Calculated properties

Crystal, Symmetry, System, Theory, Remark, Result
Ba2TlTaO6, Fm-3m, -0.8% uniaxial strain along [001], HSE06, without LO-TO splitting, highest-frequency Γ mode without LO–TO splitting 827 cm^-1
RbOsF8, P4/nmm, -, r2SCAN, -, average on-site plus induced spin moment μ_s per Os 1 μB
Sc2HgSe2Te2, #5, under biaxial strain of -1.5% in the (001) plane, r2SCAN, -, frequency of the lowest Γ-point optical mode (negative values denote imaginary frequencies) 24.96 cm^-1; mean electronic dielectric constant ε_∞ 7.150; n_∞ (orientational average) 2.674
Au2ZnO4, #88, -, r2SCAN, -, density-of-states mass of conduction electrons 4.8 mₑ; conduction band effective density of states N_c at 300 K 2.7e+20 cm⁻³; energy separation between the two lowest conduction bands 0.25 eV; effective mass of holes 0.86 mₑ; density of states effective mass of holes 5.7 mₑ; VB effective density of states at 300 K 3.4e+20 cm⁻³
ZrTlCsF6, #149, -, r2SCAN, -, E above hull 51 meV atom⁻¹; cohesive energy per atom 4.90 eV/atom; ρ_calc 4.21 g/cc; formation enthalpy with spin-orbit coupling -3.354 eV/atom
Cs2GeCl6, Fm-3m, O on Cl's site, r2SCAN+rVV10 with HSE06 band edges, -, number of unpaired electrons per defect of charge +1 0.00; number of unpaired electrons per defect of charge 0 1; number of unpaired electrons per defect of charge -1 0.00
L12 Rh3Nb, -, under biaxial strain of +1.5% in the (110) plane, r2SCAN-L, -, "density of electronic states g(E) within roughly 0.2 eV on either side of the Fermi level 0.619 states/eV per atom; ⟨v_F⟩ 4.867 10⁵ m/s; strain energy per atom 10.20 meV atom⁻¹; average in-plane normal stress (+ tensile, − compressive) 7.428 GPa"
YZrAg, Cmcm, -, r2SCAN, -, Y 4d PDOS per atom integrated over occupied states 2.1; DOS-weighted average of E − E_F over occupied Y 4d states -1.66 eV; Zr 4d PDOS per atom integrated over occupied states 3.1; DOS-weighted average of E − E_F over occupied Zr 4d states -1.26 eV; Ag 4d PDOS per atom integrated over occupied states 9.7; DOS-weighted average of E − E_F over occupied Ag 4d states -5.31 eV